Computed values

[r2SCAN+SOC] tetragonal Nb2W [I4/mmm]: cell volume per atom = 17.2 Å3/atom
[mBEEF] PdNi2InSb [P3m1]: cell volume per atom = 16.1 Å3/atom
[r2SCAN+rVV10] trigonal NiSc2Se5 [P-3m1]: cell volume per atom = 22.4 Å3/atom
[r²SCAN] orthorhombic ordered Ga0.5Al0.25In0.25P0.25As0.75 [Pmm2], 2 + 2 superlattice: cell volume per atom = 23.4 Å3/atom